DFT results

## rhombohedral graphite (carbon) in R-3m, two-dimensional crystal, layer count 2
non-SCC DFTB+LJ (tight binding) results
remark: doubtful: it includes the strain energy of another functional's geometry
cleaving energy: 0.6 J/m2

## PdGaGe in F-43m
r²SCAN+rVV10 results
ΔH_f: -0.3 eV atom⁻¹

## GdTa₃Ge in Pmmn
DFT-r2SCAN results
bulk modulus: 130 GPa

## Si₂H₂S in Cmcm
r²SCAN+rVV10 results
magnetic moment: 0.0 μ_B/atom

## LaInOI2 in P4/nmm
rev-vdW-DF2 results
ΔH_f: -1.9 eV atom⁻¹

## beryllium (Be) in P6₃/mmc
DFT-PBE results
density of states N(E) averaged over approximately E_F ± 0.2 eV: 0.049 states/eV per atom

## Y₂InGaO₆ in P-6m2, under biaxial strain of +1% in the (10-10) plane
PBE0@PBE results
theoretical E_g^dir: 4.853 eV

## CsZr₅As₃ in Cmcm
DFT-r2SCAN results
crystal density: 5.99 g/cc
E_hull (compound itself excluded from the hull): 400 meV/atom
cohesive energy (E_coh): 4.82 eV atom⁻¹
density of states at the Fermi level: 0.83 per eV per atom